Simulation summary

## Mg(OH)F (space group Pnma), at a temperature of 300 K
r2SCAN results
median group speed of heat-carrying modes in the direction of best heat conduction: 3.1 km s⁻¹
median lifetime of the phonons responsible for heat conduction along the easiest heat-flow direction: 3.4 ps

## CsAgUTe3 (space group Cmcm), at 300 K
r2SCAN+rVV10 results
median group speed of heat-carrying modes in the direction of best heat conduction: 0.99 km s⁻¹
median lifetime of the phonons responsible for heat conduction along the easiest heat-flow direction: 15 ps

## K2CN2 (space group C2/m), at 300 K
r2SCAN results
median velocity of the phonons responsible for heat conduction: 2.6 km s⁻¹

## SmBi2O4I (space group P4/mmm), at a temperature of 300 K
r2SCAN results
median group velocity vg of the heat carriers in the most thermally resistive direction: 1.5 km s⁻¹
median relaxation time τ of the heat carriers in the most thermally resistive direction: 33 ps

## CuIrF6 (space group P-1), at a temperature of 600 K
r2SCAN results
median group speed of heat-carrying modes in the direction of best heat conduction: 2.7 km s⁻¹
median lifetime of the phonons responsible for heat conduction along the easiest heat-flow direction: 3.6 ps

## PbBAsO5 (space group P3_1), at a temperature of 300 K
r2SCAN results
median group speed of heat-carrying modes in the direction of best heat conduction: 2.3 km s⁻¹

## α-V2O5, at a temperature of 600 K
r2SCAN+rVV10 results
median group speed of heat-carrying modes in the direction of best heat conduction: 3.1 km s⁻¹
median lifetime of the phonons responsible for heat conduction along the easiest heat-flow direction: 1.6 ps

## KSnAsS5 (space group Pbam), at 300 K
r2SCAN+rVV10 results
median group speed of heat-carrying modes in the direction of best heat conduction: 1.6 km s⁻¹
median lifetime of the phonons responsible for heat conduction along the easiest heat-flow direction: 3.2 ps